{"compound": "Au3SbO6", "space_group": "Cmmm", "method": "SevenNet-l3i5 (machine-learned potential)", "cell volume (20 atoms) [Å³]": 290.8}